DFT results

crystal & symmetry & functional & remark & ΔE$_{mix}$ vs. P4/mmm Sc$_5$Ag$_4$Si and P4/mmm Sc$_5$Ag$_4$Sn [meV/atom] \\
\hline
Sc10Ag8SnSi & I4/mmm & vdW-DF3-opt2 & doubtful: it includes the strain energy of another functional's geometry & 10.96 \\